Computed values

Q: What does CHGNet 0.3.0 (machine-learned potential) give for La$_2$NiZnO$_6$ in R-3?
A: The conventional cell volume (hexagonal axes, 30 atoms) is 356.4 Å³ and the volume per atom is 11.88 Å³.

Task: estimate the MS1 result for Ti$_2$Tl in I4/mmm.
Answer: unit-cell volume 111.9 Å³, number of atoms in the cell 6 and volume per atom 18.65 Å³